Q: What does r2SCAN give for Ba2NiPt6P (#166)?
A: The M_tot per f.u. is 1.0 Bohr magnetons.